compound  space group  theory  result
Bi₂CsLiMg₂  P4/nmm  HSEsol  unit-cell volume 373.3 Å³; number of atoms in the cell 12; volume per atom 31.11 Å³
CaLaSbTe  R3m  PET-OMAD-S (machine-learned potential)  unit-cell volume (hexagonal axes) 395.2 Å³; number of atoms in the cell 12